With r²SCAN with spin–orbit coupling, we obtain for electrons in TbP (space group Fm-3m) (remark: The undoped crystal's own electrons and holes change the coefficient by 10 μV/K or more up to 10²⁰ per cm³ at 300 K, up to 10²⁰ at 600 K and up to 10²¹ at 900 K, and the second set's often at heavier doping and lower temperature too. Those values hang on the overlap, and on giving electrons and holes the same relaxation time. r2SCAN can close a real gap. In the DFT code and without spin-orbit coupling, HSE06 gives these bands no gap) a Seebeck coefficient at 300 K (doping 1e+18 per cm³) of -4 μV/K, a Seebeck coefficient at 300 K (doping 1e+19 per cm³) of -4 μV/K, a Seebeck coefficient at 300 K (doping 1e+20 per cm³) of -6 μV/K and a Seebeck coefficient at 300 K (doping 1e+21 per cm³) of -14 μV/K.

With DFT-PBEsol, we obtain for Ca3PBr3 (space group Pm-3m) (-1% uniaxial strain along [001]) a lowest optical phonon at the zone centre (negative if imaginary) of 35.09 cm⁻¹, a mean electronic relative permittivity of 5.221 and a long-wavelength refractive index (mean over directions) of 2.285.

Calculations on NiPdTe2 (space group P-1) with DFT-r2SCAN yield a states at Fermi level with spin-orbit coupling of 0.48 per eV per atom.

With r²SCAN+rVV10, we obtain for K2Cr2SiSe6 (space group C2/m) an energy above hull of 47 meV/atom, a cohesive energy of 3.72 eV/atom and a density of 4.25 g/cm³.

Calculations on Ca5Cr3O12Cl (space group P63) with r²SCAN+U yield a hole mass (in the ab plane) of 45 m_e and a hole mass (along c) of 5.2 m_e.

Calculations on PdGaSn (space group F-43m) with DFT-PBEsol yield a lowest optical phonon at the zone centre (negative if imaginary) of 133.4 cm⁻¹.

With DFT-r2SCAN, we obtain for K2NiF4-type Ba2SnO4 a band gap's slope at 300 K of -1.10 meV/K, a band gap's zero point shift of -476 meV, a band gap's shift at 300 K of -667 meV, a band gap's change from 0 to 300 K of -191 meV and a mean electronic permittivity of 4.00.

With DFT-r2SCAN, we obtain for alpha-SrTa2O6 a net magnetic moment of 0.00 μB per atom.

With DFT-r2SCAN, we obtain for Na3U3NpN8 (space group R-3m) an energy above hull of 74 meV/atom, a cohesive energy of 5.37 eV/atom, a density of 7.86 g/cm³ and a formation energy with spin-orbit coupling of -1.265 eV/atom.

With DFT-PBEsol, we obtain for Y2B3C (space group Imm2) (remark: doubtful: the cell and its end members may not have kept one structure) an energy of mixing from YB2 and YC2 in the P6/mmm structure of -90.09 meV/atom.

Calculations on TlLaSiSe4 (space group P21/m) with r²SCAN+rVV10 yield an energy above hull of 0.0 meV/atom, a cohesive energy of 4.40 eV/atom, a density of 5.79 g/cm³ and a formation energy with spin-orbit coupling of -1.201 eV/atom.

Calculations on C2H2Cl4 (space group P21/c) (at 1 GPa) with r²SCAN+D3(BJ) yield a longest distance from C to its first shell of neighbours of 1.088 Å and a change in volume of -7.543 %.